Formula  Symmetry  Functional  Result
Li4RhH4  I4/m  r2SCAN+rVV10  lowest principal plasma energy 3.51 eV; flat-surface absorptance averaged over the solar spectrum 50 %; negative of the ratio of the real to the imaginary part of the permittivity at 633 nm 0.68; reflectance at 633 nm 27 %; visible light transmission (VLT) at 10 nm film thickness 91 %; difference in reflectivity between polarization directions at a wavelength of 633 nm 77 points
Li3OsO4  Cmmm  r2SCAN  lowest principal plasma energy 1.27 eV; flat-surface absorptance averaged over the solar spectrum 72 %